r2SCAN+rVV10 run on rhombohedral LaAlO3(10-14) covered by bcc Ta(110) (remark: this method failed a lab check: work of separation) finished: W_sep = 2.24 J m⁻²
revTPSS run on RbAlAsH [P63mc], on the lattice of RbAlPH finished: mh* (harmonic average over directions) = 0.353 mₑ
DFT (PBEsol) run on Na2PbSe2 [P-3m1] finished: lowest optical phonon frequency at Γ (imaginary shown as negative) = 49.83 cm⁻¹, mean high-frequency relative permittivity = 7.672, direction-averaged n(0) = 2.770
r2SCAN+rVV10 run on K2Np2HfSe6 [C2/m] finished: magnetic moment on the neptunium atom = 3.69 Bohr magnetons, magnetic moment on the hafnium atom = 0.06 Bohr magnetons
HSE06 hybrid DFT run on BaSm2CoO5 [Immm], (013) slab, top layer O, then O and Sm, from the bulk band edges (remark: 4f levels left out) finished: surface ionization potential = 4.50 eV
HSE06+SOC run on Ag2ZnAlF7 [Imma], electron carriers finished: thermopower at 900 K for a doping level of 1e+18 cm⁻³ = -558 μV/K, thermopower at 900 K for a doping level of 1e+19 cm⁻³ = -361 μV/K, thermopower at 900 K for a doping level of 1e+20 cm⁻³ = -175 μV/K
r2SCAN+SOC run on Co2FeAl [P4/mmm] finished: Co orbital moment for magnetization along the c axis = 0.031 Bohr magnetons
r2SCAN meta-GGA run on Ni7AlAs2 [I4/mmm], (118) slab, no spin finished: surface energy per unit area = 1.50 J m⁻²
r2SCAN with HSE06's shift run on amorphous Sn53Zn22Si15In10 oxide (remark: a learned potential made the glass) finished: RI at 633 nm = 1.962
r2SCAN+rVV10 run on Zn(NH3)2Cl2 [Ima2] finished: mean atomic volume = 11.4 A^3/atom
r2SCAN+rVV10 run on cesium hexachlorogermanate (Cs2GeCl6) [Fm-3m], (110) slab, top layer 2 Cl, then Cs2GeCl2 finished: occupied surface-state level above the bulk VBM = 0.20 eV, mean of the two principal surface stresses (tension positive) = 0.0 N/m
DFT (PBEsol) run on Y4Ir3Pd [P4/mmm] finished: lowest optical phonon frequency at Γ (imaginary shown as negative) = 74.09 cm⁻¹, ab-plane electron-phonon resistivity at 300 K = 12.23 micro-ohm cm, phonon resistivity ρph parallel to c at T = 300 K = 8.395 micro-ohm cm, electron-phonon interaction constant lambda = 0.200, mean free path of electrons at 300 K = 15.41 nm